First-principles data

[r2SCAN+U+rVV10] C6H10CoO6 in C2/c: energy above hull = 171 meV/atom, density = 1.98 g/cm³
[RPA@r2SCAN] H4NI in P4/nmm, tetragonal: formation energy = -0.45 eV/atom; vs measured: H4NI (Fm-3m): formation enthalpy = -201.4 kJ/mol (298 K)
[DFT (r2SCAN)] LaPd4Zn8 in I4/mmm, tetragonal: theoretical band gap = 0.00 eV
[DFT (r2SCAN)] BaIrIn2 in Cmcm: superconducting gap = 0.035 meV, London penetration depth = 64 nm, coherence length = 2300 nm, Sommerfeld coefficient with phonon enhancement = 6.1 mJ/(K² mol of formula units), states of both spins at Fermi level = 0.45 per eV per atom, plasma energy = 3.7 eV
[DFT (r2SCAN)] Cu11Sb3 in Amm2: width of hyperbolic range = 0.00 eV, mean interband ε2 from 800 to 2500 nm = 47
[hybrid DFT (HSE06)] LiAlS2 in Pna21: theoretical least direct gap = 5.37 eV, theoretical band gap with spin-orbit coupling = 5.31 eV
[r2SCAN+U] Sr2MnTiO6 in P4/mmm, tetragonal: vibrational free energy (50 K) = 61 meV/atom, vibrational free energy (100 K) = 60 meV/atom, vibrational free energy (200 K) = 51 meV/atom, vibrational free energy (298 K) = 34 meV/atom, vibrational free energy (600 K) = -56 meV/atom, vibrational free energy (1000 K) = -231 meV/atom
[DFT-LDA] L12 YIn3: mean energy of a set of vacancies = 0.83 eV
[DFT-LDA] FeRh4AuGa2 in P4/mmm, tetragonal: elastic constant C13 = 222.9 GPa, elastic constant C33 = 283.1 GPa, elastic constant C44 = 113.5 GPa, largest spin moment on one atom = 2.964 μB, magnetocrystalline anisotropy (positive for an easy axis) = 0.094 meV/atom, magnetocrystalline anisotropy per volume (positive for an easy axis) = 1.115 MJ/m³
[r2SCAN+rVV10] Sc2Se3 in P-3m1, trigonal: electron mass (in the ab plane) = 0.58 m_e, electron mass (along c) = 0.72 m_e
[DFT (r2SCAN)] Ba2CoPtN in P4/mmm, tetragonal: colour CIELAB (L*) = 72, colour CIELAB (a*) = 0.00, colour CIELAB (b*) = 2, colour CIELAB (C*) = 2
[r2SCAN shifted to the HSE06 gap] YNbIr2Sb2 in Pmn21: theoretical onset above band gap = 0.81 eV, onset of direct absorption at 10 per μm = 2.22 eV, direct absorption at 589 nm = 3.7 per μm, efficiency of an ideal solar cell 0.5 μm thick by direct absorption = 12.4 %
[hybrid DFT (HSE06)] CsKFeBr4 in P-1: sizes of the largest moments within atomic spheres (Fe) = 3.52 μB
[hybrid DFT (HSE06)] Cu2HfTe3 in C2/m, (100) surface, ending in Cu over Te, from the bulk band edges: surface electron affinity = 4.24 eV
[DFT (r2SCAN)] SrRh2Zn5 in Immm, orthorhombic: plasma frequency = 4.70 eV, rms Fermi velocity = 6.54 ×10⁵ m/s, resistivity times mean free path = 15.7 ×10⁻¹⁶ Ω m², lowest plasma frequency = 4.22 eV, highest plasma frequency = 5.07 eV, resistivity times mean free path along best axis = 13.5 ×10⁻¹⁶ Ω m²
[r2SCAN+rVV10] MnPtTe4 in C2/m, monoclinic: net magnetic moment = 0.00 μB/atom
[PET-OMAD-S (machine-learned potential)] Na4CaSb2 in R-3m: lowest optical phonon at the zone centre (negative if imaginary) = 61.66 cm⁻¹
[DFT (r2SCAN)] Ba2Ir5B4 in Fmmm, orthorhombic: net magnetic moment = 0.00 μB/atom
[DFT (r2SCAN)] Cr8O21 in P-1, triclinic: net magnetic moment = 0.00 μB/atom
[rSCAN] Ag2ZnGeS4 in I-42m, tetragonal (remark: doubtful: it includes the strain energy of another functional's geometry): formation energy = -0.46 eV/atom; vs measured: Ag2ZnGeS4 (phase not stated): formation enthalpy = -449.2 kJ/mol (298 K)
[hybrid DFT (HSE06)] SrAcGaO4 in I4mm, tetragonal: theoretical band gap = 4.89 eV
[DFT (r2SCAN)] yttrium aluminum garnet (Y3Al5O12): mean linear thermal expansion (1000 K) = 8.7 ppm/K, mean linear thermal expansion (1300 K) = 8.8 ppm/K
[DFT (r2SCAN)] HfGeO4 in I41/a, tetragonal, (001) surface, terminated by 2 O, with HfGe beneath, from the bulk band edges: surface electron affinity = 3.06 eV
[DFT (r2SCAN)] Sc4Pt2AgAu in R-3m, rhombohedral: volume = 18.6 Å³/atom
[DFT (r2SCAN)] W4Al3 in I4/mmm: volume = 15.4 Å³/atom
[hybrid DFT (HSE06)] In0.35Sc0.65NbO4 in P2/c, monoclinic, substitutionally disordered alloy: theoretical band gap with spin-orbit coupling = 5.04 eV
[DFT (r2SCAN)] BaAg8S5 in P21/m: electrons per atom (filled shells, Ag 4d) = 9.8, band centre from the valence band top (filled shells, Ag 4d) = -4.21 eV, electrons per atom (filled shells, Ba 5p) = 6.0, band centre from the valence band top (filled shells, Ba 5p) = -13.19 eV, electrons per atom (filled shells, S 3p) = 5.0, band centre from the valence band top (filled shells, S 3p) = -3.18 eV
[DFT (r2SCAN)] Ca3ScGa4 in P4/mmm, tetragonal: shear modulus = 29.5 GPa, Young's modulus = 73.8 GPa, Poisson ratio = 0.25, density = 4.06 g/cm³, hydrostatic bulk modulus = 49.4 GPa, universal anisotropy index = 2.7
[r2SCAN+U+rVV10] YBiCo2Se5 in P21/m, monoclinic: largest atomic moment = 2.50 μB, magnetisation = 0.00 T, lead of parallel spins over the best other order = -71 meV per magnetic atom
[MACE-MPA-0 (machine-learned potential)] Hg2SiS4 in I-4: shear modulus (Hill average) = 17.20 GPa, Young's modulus (Hill average) = 43.45 GPa, elastic constant C11 = 49.62 GPa, elastic constant C12 = 31.28 GPa, elastic constant C13 = 19.74 GPa, elastic constant C33 = 39.82 GPa
[DFT (r2SCAN)] A15 Mo3Ge in Pm-3n, (221) surface: work function = 4.17 eV
[r2SCAN+U+rVV10] FeI2F2 in Cmmm, orthorhombic: states at Fermi level with spin-orbit coupling = 0.12 per eV per atom